At the r2SCAN meta-GGA level, CeRuSi (P4/nmm) shows a spontaneous magnetization of 0.24 T and a P(EF) of 23 %.
According to r2SCAN meta-GGA, Na5CeO5 (C2/m) has a spontaneous magnetization of 0.073 T and a P(EF) of -98 %.
According to r2SCAN meta-GGA, rhombohedral Ti3CrTe6 (R-3) has a spontaneous magnetization of 0.27 T and a P(EF) of 96 %.
At the r2SCAN+rVV10 level, rhombohedral Ta3MnTe8 (R3m) shows a spontaneous magnetization of 0.075 T and a P(EF) of -24 %.
At the r2SCAN+U level, rhombohedral In2CeCsCl6 (R3) shows a spontaneous magnetization of 0.031 T.
At the r2SCAN meta-GGA level, monoclinic SnCrO4 (P2_1/c) shows a spontaneous magnetization of 0.36 T.
At the r2SCAN meta-GGA level, monoclinic TaCoKS3 (P2_1/m) shows a spontaneous magnetization of 0.12 T and a P(EF) of -27 %.
At the r2SCAN meta-GGA level, tetragonal Fe5W (P4/mmm) shows a spontaneous magnetization of 1.85 T and a P(EF) of -4 %.
At the r2SCAN meta-GGA level, monoclinic Pt5Rh2 (C2/m) shows a spontaneous magnetization of 0.45 T and a P(EF) of 4 %.
At the r2SCAN meta-GGA level, monoclinic RaPuP2O8 (C2/c) shows a spontaneous magnetization of 0.29 T.
At the r2SCAN meta-GGA level, hexagonal Cr6ZrP4 (P-6m2) shows a spontaneous magnetization of 0.057 T and a P(EF) of -13 %.